Calculated properties

Ca3Pd3Al8 in C2/m by r2SCAN => Bader partial charge averaged over Ca sites 1.31 e, Bader partial charge averaged over Pd sites -2.67 e, Bader partial charge averaged over Al sites 0.51 e
monoclinic K2AuOH in P2_1/m by r2SCAN => Bader partial charge averaged over K sites 0.82 e, Bader partial charge averaged over Au sites -0.79 e, Bader partial charge averaged over O sites -1.34 e, Bader partial charge averaged over H sites 0.50 e
cubic Li in Im-3m by r2SCAN => Bader partial charge averaged over Li sites 0.83 e
Au4SnBi in F-43m by r2SCAN => Bader partial charge averaged over Au sites -0.27 e, Bader partial charge averaged over Sn sites 0.56 e, Bader partial charge averaged over Bi sites 0.52 e
orthorhombic NbCoGe in Pnma by r2SCAN => Bader partial charge averaged over Nb sites 1.16 e, Bader partial charge averaged over Co sites -0.39 e, Bader partial charge averaged over Ge sites -0.77 e
monoclinic RhGeTe in P2_1 by r2SCAN => Bader partial charge averaged over Rh sites -0.40 e, Bader partial charge averaged over Ge sites 0.37 e, Bader partial charge averaged over Te sites 0.03 e
AgCuIrO4 in Imma by r²SCAN+U => Bader partial charge averaged over Ag sites 0.78 e, Bader partial charge averaged over Cu sites 1.17 e, Bader partial charge averaged over Ir sites 1.95 e, Bader partial charge averaged over O sites -0.98 e
orthorhombic Ca2VO4Cl in Pbcm by r2SCAN => Bader partial charge averaged over Ca sites 1.64 e, Bader partial charge averaged over V sites 2.23 e, Bader partial charge averaged over O sites -1.17 e, Bader partial charge averaged over Cl sites -0.81 e
LaMnFeO5 in Pbam by r²SCAN+U => Bader partial charge averaged over La sites 2.20 e, Bader partial charge averaged over Mn sites 2.00 e, Bader partial charge averaged over Fe sites 1.88 e, Bader partial charge averaged over O sites -1.22 e
KUOS2 in P21/m by r²SCAN+rVV10 => Bader partial charge averaged over K sites 0.86 e, Bader partial charge averaged over U sites 2.38 e, Bader partial charge averaged over O sites -1.06 e, Bader partial charge averaged over S sites -1.09 e
hexagonal V6Zn2C in P-62m by r2SCAN => Bader partial charge averaged over V sites 0.63 e, Bader partial charge averaged over Zn sites -0.95 e, Bader partial charge averaged over C sites -1.89 e
Mn2GeC in P63/mmc by r2SCAN => Bader partial charge averaged over Mn sites 0.90 e, Bader partial charge averaged over Ge sites -0.43 e, Bader partial charge averaged over C sites -1.36 e